DFT results

Nb<sub>4</sub>N<sub>5</sub> in I4/m, no. 87; r²SCAN, harmonic; ratio of the lowest phonon gap's upper edge to its lower (1 if there is no gap) by r2SCAN 1.19; zero-point energy by r2SCAN 69.9 meV per atom; vibrational entropy at 298 K by r2SCAN 160.2 J/(mol K)
Sn<sub>4</sub>Zn<sub>2</sub>Li<sub>3</sub> in P6<sub>3</sub>/mmc, no. 194; r²SCAN, quasi-harmonic to first order, at constant pressure, with the electrons' part, if any; heat capacity at constant pressure at 300 K by r2SCAN 218.7 J/(mol K)
Mn2V3O8 in C2/m; r²SCAN+U; vibrational entropy (50 K) 10 J/(mol K); vibrational entropy (100 K) 49 J/(mol K); vibrational entropy (200 K) 146 J/(mol K); vibrational entropy (298 K) 234 J/(mol K); vibrational entropy (600 K) 428 J/(mol K); vibrational entropy (1000 K) 585 J/(mol K)
K3CdCr2Cl9 in P-3m1; r²SCAN+U+rVV10; energy above hull 54 meV/atom; states at Fermi level 0.09 per eV per atom; unenhanced Sommerfeld coefficient 3.0 mJ/(mol K²); density 2.89 g/cm³
AlGaAsN in P3m1, no. 156; DFT (PBEsol); entropy at 298.15 K 99.20 J/(mol K)
Mn<sub>2</sub>CrMgB<sub>4</sub> in Pmmm, no. 47; PBEsol+DMFT; electronic heat capacity coefficient γ 14.120 mJ/(mol K²)
Cs5PtBi2 in R-3m; r²SCAN+rVV10; energy above hull 34 meV/atom; cohesive energy 2.35 eV/atom; states at Fermi level 0.49 per eV per atom; unenhanced Sommerfeld coefficient 9.20 mJ/(mol K²); density 5.96 g/cm³; formation energy with spin-orbit coupling -0.458 eV/atom
CoZn<sub>3</sub> in I4/mmm, no. 139; PBEsol+DMFT; electronic heat capacity coefficient γ 8.048 mJ/(mol K²)
V2P2O7 in C2/c; a learned potential, quasi-harmonic to first order, at constant pressure, without any electrons' part, on a structure that the potential relaxed and DFT didn't; heat capacity at constant pressure at 300 K by a learned potential 178 J/(mol K)
GaMnCu<sub>2</sub>S<sub>4</sub> in I-42m, no. 121; r2SCAN meta-GGA; vibrational entropy (50 K) 26.4 J/(mol K); vibrational entropy (100 K) 78.4 J/(mol K); vibrational entropy (200 K) 171.2 J/(mol K); vibrational entropy (298 K) 240.0 J/(mol K); vibrational entropy (600 K) 372.0 J/(mol K); vibrational entropy (1000 K) 472.8 J/(mol K)
Pd<sub>4</sub>Pu<sub>3</sub> in R-3, no. 148; r2SCAN meta-GGA; cohesive energy 4.38 eV/atom; states at Fermi level 0.80 per eV per atom; unenhanced Sommerfeld coefficient 13.30 mJ/(mol K²); density 12.76 g/cm³; formation energy with spin-orbit coupling -0.644 eV/atom
CaBi2SnO8 in Cmmm; r2SCAN meta-GGA; vibrational entropy (50 K) 19 J/(mol K); vibrational entropy (100 K) 68 J/(mol K); vibrational entropy (200 K) 170 J/(mol K); vibrational entropy (298 K) 256 J/(mol K); vibrational entropy (600 K) 438 J/(mol K); vibrational entropy (1000 K) 584 J/(mol K)